When orthorhombic PbGaF7 in Imma, #74 is calculated with SCAN, the volume of the unit cell is 566.3 Å³ and the number of atoms in the cell is 36.

We ran DFT-LDA on rhombohedral CoPt in R-3m, #166 and found that its unit cell volume (hexagonal axes) is 76.71 Å³ and its number of formula units Z is 3.

When HfZr3Ti4Al6 in Imm2 is calculated with MACE-MPA-0 (machine-learned potential), the volume of the unit cell (28 atoms) is 507.7 Å³.

We ran SevenNet-0 (machine-learned potential) on GeSi3O8 in C2 and found that its cell volume (24 atoms) is 368.7 Å³.

We ran PET-MAD-S 1.6 (machine-learned potential) on monoclinic FrCs2I3Br6 in C2/m, #12 and found that its cell volume V (Z = 2) is 964.2 Å³.

When monoclinic WNiSi4 in C2/m, #12 is calculated with DFT-LDA, the unit-cell volume (Z = 4) is 331.6 Å³.

When marcasite-type osmium diphosphide is calculated with PET-MAD-S 1.6 (machine-learned potential), the volume of the conventional unit cell is 88.23 Å³, the number of atoms in the cell is 6 and the volume per atom is 14.71 Å³.

We ran r2SCAN meta-GGA on Cr8P5 in Amm2 and found that its volume of the unit cell is 354.4 Å³ and its number of atoms in the cell is 26.